Simulation summary

[DFT (r2SCAN)] Na3LiZnTeO6 in C2: size of the Zn NMR quadrupolar coupling CQ = 8.19 MHz, highest nuclear quadrupole resonance frequency of zinc = 2.45 MHz, electric field gradient (EFG) Vzz at tellurium nuclei = -1.62 ×10²¹ V/m², asymmetry parameter η of the Te EFG tensor = 0.23
[r2SCAN+U] MnCr2TeO8 in Cmmm: size of the Cr NMR quadrupolar coupling CQ = 9.75 MHz, highest nuclear quadrupole resonance frequency of chromium = 5.08 MHz, electric field gradient (EFG) Vzz at tellurium nuclei = -7.60 ×10²¹ V/m², asymmetry parameter η of the Te EFG tensor = 0.75
[r2SCAN+U] NaMnBO3 in C2/c: size of the Mn NMR quadrupolar coupling CQ = 17.7 MHz, highest nuclear quadrupole resonance frequency of manganese = 4.84 MHz, electric field gradient (EFG) Vzz at boron nuclei = 2.66 ×10²¹ V/m², asymmetry parameter η of the B EFG tensor = 0.03, size of the B NMR quadrupolar coupling CQ = 2.61 MHz, highest nuclear quadrupole resonance frequency of boron = 1.30 MHz
[r2SCAN+rVV10] C26H24Cl6N2O2Pt in P-1: size of the O NMR quadrupolar coupling CQ = 8.93 MHz, highest nuclear quadrupole resonance frequency of oxygen = 2.45 MHz
[DFT (r2SCAN)] TaNb2Mn9 in R-3m: size of the Nb NMR quadrupolar coupling CQ = 13.5 MHz, highest nuclear quadrupole resonance frequency of niobium = 2.12 MHz
[DFT (r2SCAN)] zirconium chromium germanide (ZrCr3Ge2) in P63/mmc: size of the Ge NMR quadrupolar coupling CQ = 23.4 MHz, highest nuclear quadrupole resonance frequency of germanium = 3.90 MHz
[DFT (r2SCAN)] NaBa3TaO6 in R-3c: size of the Ba NMR quadrupolar coupling CQ = 70.8 MHz, highest nuclear quadrupole resonance frequency of barium = 37.4 MHz, electric field gradient (EFG) Vzz at tantalum nuclei = -0.70 ×10²¹ V/m², asymmetry parameter η of the Ta EFG tensor = 0.00, size of the Ta NMR quadrupolar coupling CQ = 53.5 MHz, highest nuclear quadrupole resonance frequency of tantalum = 11.5 MHz
[r2SCAN+rVV10] C10H20N2NiS4 in P21/c: size of the Ni NMR quadrupolar coupling CQ = 64.2 MHz, highest nuclear quadrupole resonance frequency of nickel = 32.2 MHz
[DFT (r2SCAN)] Sc-Co-Ir-Sn compound Sc3Co2IrSn3 in P-62m: size of the Co NMR quadrupolar coupling CQ = 51.7 MHz, highest nuclear quadrupole resonance frequency of cobalt = 10.4 MHz, electric field gradient (EFG) Vzz at tin nuclei = 12.8 ×10²¹ V/m², asymmetry parameter η of the Sn EFG tensor = 0.47
[DFT (r2SCAN)] Mo-Ni-Rh compound Mo2NiRh9 in P-1: size of the Ni NMR quadrupolar coupling CQ = 7.74 MHz, highest nuclear quadrupole resonance frequency of nickel = 4.17 MHz
[DFT (r2SCAN)] YBiCu2O2S2 in P4mm: size of the O NMR quadrupolar coupling CQ = 2.70 MHz, highest nuclear quadrupole resonance frequency of oxygen = 0.772 MHz
[DFT (r2SCAN)] ordered Sr0.5Ca0.5SnO3 in Pmc21: size of the Ca NMR quadrupolar coupling CQ = 2.36 MHz, highest nuclear quadrupole resonance frequency of calcium = 0.505 MHz, electric field gradient (EFG) Vzz at tin nuclei = 1.19 ×10²¹ V/m², asymmetry parameter η of the Sn EFG tensor = 0.82
[r2SCAN+rVV10] cesium rubidium cadmium chloride (CsRb2Cd2Cl7) in I4/mmm: size of the Rb NMR quadrupolar coupling CQ = 5.74 MHz, highest nuclear quadrupole resonance frequency of rubidium = 2.87 MHz, electric field gradient (EFG) Vzz at cadmium nuclei = -2.29 ×10²¹ V/m², asymmetry parameter η of the Cd EFG tensor = 0.00
[DFT (r2SCAN)] tantalum chromium aluminum carbide (Ta3CrAl2C) in Fd-3m: size of the Cr NMR quadrupolar coupling CQ = 5.26 MHz, highest nuclear quadrupole resonance frequency of chromium = 2.63 MHz, electric field gradient (EFG) Vzz at aluminum nuclei = 1.02 ×10²¹ V/m², asymmetry parameter η of the Al EFG tensor = 0.00, size of the Al NMR quadrupolar coupling CQ = 3.60 MHz, highest nuclear quadrupole resonance frequency of aluminum = 1.08 MHz
[r2SCAN+rVV10] Ba3Sr3Sb4As2 in P-62m: size of the Sr NMR quadrupolar coupling CQ = 10.9 MHz, highest nuclear quadrupole resonance frequency of strontium = 1.70 MHz, electric field gradient (EFG) Vzz at antimony nuclei = 48.7 ×10²¹ V/m², asymmetry parameter η of the Sb EFG tensor = 0.00, size of the Sb NMR quadrupolar coupling CQ = 640 MHz, highest nuclear quadrupole resonance frequency of antimony = 192 MHz
[DFT (r2SCAN)] Sc-Nb-Fe compound ScNb2Fe9 in R-3m: size of the Nb NMR quadrupolar coupling CQ = 16.0 MHz, highest nuclear quadrupole resonance frequency of niobium = 2.67 MHz
[DFT (r2SCAN)] Sr2Ag3ZnGe4 in P-4m2: size of the Zn NMR quadrupolar coupling CQ = 3.94 MHz, highest nuclear quadrupole resonance frequency of zinc = 1.18 MHz
[DFT (r2SCAN)] Mg-Ni-Ga compound Mg3Ni2Ga in Fd-3m: size of the Ni NMR quadrupolar coupling CQ = 9.40 MHz, highest nuclear quadrupole resonance frequency of nickel = 4.70 MHz, electric field gradient (EFG) Vzz at gallium nuclei = -6.84 ×10²¹ V/m², asymmetry parameter η of the Ga EFG tensor = 0.00, size of the Ga NMR quadrupolar coupling CQ = 28.3 MHz, highest nuclear quadrupole resonance frequency of gallium = 14.1 MHz
[r2SCAN+U] nickel chromium vanadium oxide (NiCrV4O12) in P1: size of the Cr NMR quadrupolar coupling CQ = 16.6 MHz, highest nuclear quadrupole resonance frequency of chromium = 8.33 MHz
[r2SCAN+rVV10] Ba5Sb3Cl in P63/mcm: size of the Cl NMR quadrupolar coupling CQ = 1.55 MHz, highest nuclear quadrupole resonance frequency of chlorine = 0.776 MHz
[r2SCAN+rVV10] C4H4ClNOS in P21/c: size of the N NMR quadrupolar coupling CQ = 4.85 MHz, highest nuclear quadrupole resonance frequency of nitrogen = 4.15 MHz, electric field gradient (EFG) Vzz at sulfur nuclei = 24.9 ×10²¹ V/m², asymmetry parameter η of the S EFG tensor = 1, size of the S NMR quadrupolar coupling CQ = 41.8 MHz, highest nuclear quadrupole resonance frequency of sulfur = 24.1 MHz
[DFT (r2SCAN)] zirconium titanium zinc carbide (Zr2TiZnC) in P4/mmm: size of the Ti NMR quadrupolar coupling CQ = 84.1 MHz, highest nuclear quadrupole resonance frequency of titanium = 18.0 MHz, electric field gradient (EFG) Vzz at zinc nuclei = -1.61 ×10²¹ V/m², asymmetry parameter η of the Zn EFG tensor = 0.00, size of the Zn NMR quadrupolar coupling CQ = 4.76 MHz, highest nuclear quadrupole resonance frequency of zinc = 1.43 MHz
[r2SCAN+rVV10] gallium chromium vanadium telluride (GaCr3VTe8) in R3m: size of the Cr NMR quadrupolar coupling CQ = 2.45 MHz, highest nuclear quadrupole resonance frequency of chromium = 1.32 MHz, electric field gradient (EFG) Vzz at vanadium nuclei = 1.38 ×10²¹ V/m², asymmetry parameter η of the V EFG tensor = 0.00, size of the V NMR quadrupolar coupling CQ = 1.73 MHz, highest nuclear quadrupole resonance frequency of vanadium = 0.371 MHz
[DFT (r2SCAN)] Na2Mg(CO3)2 in R-3: size of the Mg NMR quadrupolar coupling CQ = 0.182 MHz, highest nuclear quadrupole resonance frequency of magnesium = 0.055 MHz, electric field gradient (EFG) Vzz at carbon nuclei = 3.22 ×10²¹ V/m², asymmetry parameter η of the C EFG tensor = 0.00, electric field gradient (EFG) Vzz at oxygen nuclei = 12.7 ×10²¹ V/m², asymmetry parameter η of the O EFG tensor = 0.99
[DFT (r2SCAN)] Rb3(AsF6)Cl2 in C2/m: size of the Cl NMR quadrupolar coupling CQ = 3.70 MHz, highest nuclear quadrupole resonance frequency of chlorine = 1.86 MHz
[r2SCAN+rVV10] C14H13IN2PdS in P-1: size of the I NMR quadrupolar coupling CQ = 748 MHz, highest nuclear quadrupole resonance frequency of iodine = 220 MHz
[DFT (r2SCAN)] rubidium beryllium rhodium selenide (RbBeRhSe3) in Cmcm: size of the Be NMR quadrupolar coupling CQ = 0.290 MHz, highest nuclear quadrupole resonance frequency of beryllium = 0.161 MHz, electric field gradient (EFG) Vzz at rhodium nuclei = -5.05 ×10²¹ V/m², asymmetry parameter η of the Rh EFG tensor = 0.83
[r2SCAN+U] cobalt manganese platinum oxide (CoMnPtO6) in P-31c: size of the Mn NMR quadrupolar coupling CQ = 0.327 MHz, highest nuclear quadrupole resonance frequency of manganese = 0.098 MHz, electric field gradient (EFG) Vzz at oxygen nuclei = -10.9 ×10²¹ V/m², asymmetry parameter η of the O EFG tensor = 0.61, size of the O NMR quadrupolar coupling CQ = 6.74 MHz, highest nuclear quadrupole resonance frequency of oxygen = 1.90 MHz
[r2SCAN+rVV10] Pd3P2Se6S2 in P-3m1: size of the S NMR quadrupolar coupling CQ = 24.8 MHz, highest nuclear quadrupole resonance frequency of sulfur = 12.4 MHz
[DFT (r2SCAN)] Mg-Zr-Cu compound MgZrCu in I4mm: size of the Zr NMR quadrupolar coupling CQ = 2.49 MHz, highest nuclear quadrupole resonance frequency of zirconium = 0.747 MHz, electric field gradient (EFG) Vzz at copper nuclei = -0.87 ×10²¹ V/m², asymmetry parameter η of the Cu EFG tensor = 0.00, size of the Cu NMR quadrupolar coupling CQ = 4.61 MHz, highest nuclear quadrupole resonance frequency of copper = 2.30 MHz
[DFT (r2SCAN)] YTiAsO in P4/nmm: size of the O NMR quadrupolar coupling CQ = 0.279 MHz, highest nuclear quadrupole resonance frequency of oxygen = 0.084 MHz
[DFT (r2SCAN)] Zr2InSb2 in P4/mbm: size of the In NMR quadrupolar coupling CQ = 615 MHz, highest nuclear quadrupole resonance frequency of indium = 102 MHz, electric field gradient (EFG) Vzz at antimony nuclei = 9.94 ×10²¹ V/m², asymmetry parameter η of the Sb EFG tensor = 0.13, size of the Sb NMR quadrupolar coupling CQ = 130 MHz, highest nuclear quadrupole resonance frequency of antimony = 39.0 MHz